Q: What does r²SCAN give for Sc₄CO₃ [Pm3̄m] (remark: metallic, and in good metals electrons carry most of the heat)?
A: The K/G is 1.35, the longitudinal acoustic velocity is 9.26 km s⁻¹, the transverse sound velocity is 5.66 km s⁻¹, the average sound speed v_avg is 6.25 km s⁻¹, the Debye temp. is 827 K and the κL,min is 2.3 W/m·K.